Calculated properties

1. tetragonal Pb2ZrHfO6 (P4mm, No. 99): LDA volume of the unit cell 138.3 Å³, number of formula units Z 1
2. orthorhombic ScBN2 (Pmma, No. 51): rVV10 volume of the unit cell 83.05 Å³, number of atoms in the cell 8
3. orthorhombic NbMoAs2 (Imm2, No. 44): PET-OMat-S (machine-learned potential) volume of the unit cell (Z = 2) 136.9 Å³, volume per atom 17.11 Å³
4. tetragonal Cu3GeTe4 (I-42m, No. 121): PBEsol volume of the unit cell 408.7 Å³, number of formula units Z 2
5. hexagonal WTaSe4 (P-6m2, No. 187): rev-vdW-DF2 volume of the unit cell 128.0 Å³, number of formula units Z 1, volume per atom 21.34 Å³
6. triclinic HgSc2SeTe3 (P1, No. 1): r²SCAN+D3(BJ)-ATM+SOC volume of the unit cell (7 atoms) 240.3 Å³
7. ScTc3C (Pm-3m): r²SCAN+rVV10 volume of the unit cell (5 atoms) 69.75 Å³
8. Cd5S4Te (R3m): r2SCAN volume of the unit cell (hexagonal axes) 815.2 Å³, number of formula units Z 3
9. tetragonal Nb3Ta5 (P4/mmm, No. 123): MACE-MPA-0 (machine-learned potential) volume of the unit cell 146.3 Å³, number of formula units Z 1
10. cubic La3MgO (Pm-3m, No. 221): r²SCAN+rVV10 volume of the unit cell (5 atoms) 132.6 Å³, volume per atom 26.52 Å³
11. trigonal TiTaW2N4 (P3m1, No. 156): PET-OMAD-S (machine-learned potential) volume of the unit cell (Z = 1) 95.53 Å³, volume per atom 11.94 Å³
12. tetragonal VIr4B2P (I4/mcm, No. 140): PBE volume of the unit cell 389.1 Å³, number of formula units Z 4, volume per atom 12.16 Å³
13. trigonal CsPm(SO4)2 (P-3, No. 147): r2SCAN volume of the unit cell (Z = 1) 222.5 Å³
14. monoclinic RhSbAs (P2_1/c, No. 14): r²SCANh volume of the unit cell 233.8 Å³, number of atoms in the cell 12
15. bcc Ta: PBE+D3 volume of the unit cell (2 atoms) 35.50 Å³, volume per atom 17.75 Å³
16. SiSe (Cmc21): PET-OMAD-S+D3(BJ) (machine-learned potential) volume of the unit cell 178.7 Å³, number of atoms in the cell 8
17. tetragonal In2BP2Sb (I4mm, No. 107): LDA volume of the unit cell 273.2 Å³, number of atoms in the cell 12
18. NiAs-type MgS (P63/mmc): r2SCAN volume of the unit cell 70.33 Å³, number of formula units Z 2
19. triclinic V6O5F19 (P1, No. 1): r²SCAN+U+rVV10 volume of the unit cell (30 atoms) 369.6 Å³
20. tetragonal Cs2Mg25Te26 (P-4m2, No. 115): r²SCAN+rVV10 volume of the unit cell (Z = 1) 1800 Å³, volume per atom 33.97 Å³
21. monoclinic PS2 (P2_1, No. 4): r²SCAN+rVV10 volume of the unit cell 534.0 Å³, number of atoms in the cell 24
22. tetragonal Ba2ZnN2 (I4/mmm, No. 139): r2SCAN volume of the unit cell 225.2 Å³, number of formula units Z 2, volume per atom 22.52 Å³
23. body-centered cubic Nb: PBEsol volume of the unit cell 35.03 Å³, number of atoms in the cell 2, volume per atom 17.52 Å³
24. orthorhombic CsMoO2Cl3 (Imma, No. 74): r²SCAN+rVV10 volume of the unit cell 753.2 Å³, number of atoms in the cell 28, volume per atom 26.90 Å³
25. orthorhombic La2PtCu3 (Pmm2, No. 25): r²SCAN+rVV10 volume of the unit cell (Z = 1) 124.9 Å³, volume per atom 20.82 Å³
26. Hf2InC MAX phase: BEEF-vdW volume of the unit cell 143.0 Å³, number of formula units Z 2, volume per atom 17.87 Å³
27. ZrGe2 (Fddd): HSE06 volume of the unit cell 429.9 Å³, number of formula units Z 8
28. orthorhombic Pb2ScTaO6 (Pmm2, No. 25): MACE-MPA-0 (machine-learned potential) volume of the unit cell 142.4 Å³, number of atoms in the cell 10, volume per atom 14.24 Å³
29. cubic RuRhZnSb (F-43m, No. 216): r2SCAN volume of the unit cell 239.5 Å³, number of formula units Z 4
30. SmPdTl (P-62m): r2SCAN volume of the unit cell (9 atoms) 206.4 Å³, volume per atom 22.93 Å³
31. hexagonal CePt2Zn3 (P6/mmm, No. 191): r2SCAN volume of the unit cell (Z = 1) 105.2 Å³
32. tetragonal Pd2AuAl (P4/mmm, No. 123): HSE06 volume of the unit cell (4 atoms) 60.58 Å³